Calculated properties

When C on O's site next to Hf on Zr's site in monoclinic ZrO2 (space group P21/c) is calculated with PBE0, the transition level (+4/+3) above Ev is 2.99 eV, the transition level (+3/+1) above Ev is 3.32 eV and the transition level (+1/-2) above Ev is 3.35 eV.